First-principles data

1. rutile SnO2 [P42/mnm], -0.8% uniaxial strain along [110]: HISS lowest zone-center optical phonon frequency (negative if imaginary) 135.0 cm⁻¹
2. NiRu3Cu8 [P-3m1, #164]: PET-OMat-S (machine-learned potential) lowest zone-center optical phonon frequency (negative if imaginary) 88.52 cm⁻¹
3. Ca2MgCrO6 [I4/m, #87]: PET-MAD-S 1.6 (machine-learned potential) lowest zone-center optical phonon frequency (negative if imaginary) -56.77 cm⁻¹
4. Ca3SbIBr2 [P4/mmm, #123]: SevenNet-0 (machine-learned potential) lowest zone-center optical phonon frequency (negative if imaginary) 14.06 cm⁻¹
5. calcium monotelluride [P6_3/mmc, #194]: HISS lowest zone-center optical phonon frequency (negative if imaginary) 84.47 cm⁻¹
6. β-diarsenic tritelluride [R-3m, #166]: rVV10 lowest zone-center optical phonon frequency (negative if imaginary) -45.15 cm⁻¹
7. SiO2 [P6322]: r2SCAN lowest zone-center optical phonon frequency (negative if imaginary) -25.83 cm⁻¹, direction-averaged n(0) 1.445, refractive index difference ne − no 0.004 [expt.: SiO2 (quartz (amethyst), P3121): size of the birefringence 0.009 (single crystal); SiO2 (quartz, P3121): refractive index 1.543 (single crystal, at 755 nm)]
8. Ba3Sc2ZrO9 [P-3m1, #164], +1.5% isotropic strain within the (11-20) plane: PBEsol lowest zone-center optical phonon frequency (negative if imaginary) 74.46 cm⁻¹
9. MgSnZn2O4 [Pmm2, #25]: r2SCAN+rVV10 lowest zone-center optical phonon frequency (negative if imaginary) 83.09 cm⁻¹
10. TaNbMo2P4 [Pmm2, #25]: HSE06 lowest zone-center optical phonon frequency (negative if imaginary) 121.2 cm⁻¹
11. wurtzite magnesium selenide [P6_3mc, #186], +0.75% isotropic strain within the (11-20) plane: PBEsol lowest zone-center optical phonon frequency (negative if imaginary) 53.75 cm⁻¹, mean electronic dielectric constant ε∞ 4.754, direction-averaged n(0) 2.180 [expt.: unstrained MgSe (phase not stated): refractive index 2.42 (at 589 nm); unstrained MgSe (rock-salt, Fm-3m): electronic permittivity 5.95]
12. Hf2PbC [P63/mmc], +0.75% biaxial strain in the (0001) plane: PET-MAD-S 1.6 (machine-learned potential) lowest zone-center optical phonon frequency (negative if imaginary) 44.31 cm⁻¹
13. B19 WIr [Pmma, #51], +1.6% (001) biaxial strain, out-of-plane dimension fixed: PET-OMat-S (machine-learned potential) lowest zone-center optical phonon frequency (negative if imaginary) 93.18 cm⁻¹
14. TiRu2NiAl2 [Cmmm, #65], in the TiRu2RhAl2 lattice: PET-OMat-S (machine-learned potential) lowest zone-center optical phonon frequency (negative if imaginary) 144.4 cm⁻¹
15. La3RuZn2 [P4/mmm, #123]: r2SCAN lowest zone-center optical phonon frequency (negative if imaginary) 40.58 cm⁻¹
16. Co3Ag2Ru3 [P3m1]: PET-OMat-S (machine-learned potential) (remark: not the ground state) lowest zone-center optical phonon frequency (negative if imaginary) 36.75 cm⁻¹